Within rev-vdW-DF2, CdHgSe4Sn2 (Pm, monoclinic) (remark: doubtful: two programs disagree under rev-vdW-DF2) is found to have a volume of the unit cell of 244.4 Å³ and a number of formula units Z of 1.
Within r2SCAN+rVV10, Hg2K4Li2S5 (Imm2, orthorhombic) is found to have a conventional cell volume of 696.3 Å³ and a number of atoms in the cell of 26.